Computed values

We ran r2SCAN on Ti2GeC MAX phase and found that its unit cell volume (8 atoms) is 106.4 Å³.

We ran r2SCAN on In2O3 (Pbcn) and found that its unit cell volume is 248.3 Å³ and its number of atoms in the cell is 20.

We ran PBEsol on ZrMgN2 (I4_1/amd) and found that its volume of the conventional unit cell is 180.6 Å³ and its number of atoms in the cell is 16.

We ran r2SCAN on AgZrSc (C2/m) and found that its cell volume V is 254.0 Å³ and its number of formula units Z is 4.